Calculated properties

r2SCAN+rVV10 predicts that ZrSnTe4 (Cmc21, no. 36) has a unit cell volume of 767.8 Å³, a number of formula units Z of 4 and a volume per atom of 31.99 Å³.